When FeB-type titanium monoboride is calculated with revPBE+D3, the volume of the conventional unit cell is 80.80 Å³, the number of formula units Z is 4 and the volume per atom is 10.10 Å³. When C20H20AgF6N4P (space group I-4, no. 82) is calculated with r2SCAN+rVV10, the volume of the conventional unit cell is 1049 Å³, the number of formula units Z is 2 and the volume per atom is 10.09 Å³. We ran DFT-r2SCAN on Pd5PbSi (space group P4/mmm, no. 123) and found that its volume of the conventional unit cell is 113.1 Å³ and its number of formula units Z is 1. When BiPtSe (space group P3m1, no. 156) is calculated with r2SCAN+rVV10, the volume of the conventional unit cell (3 atoms) is 69.03 Å³ and the volume per atom is 23.01 Å³.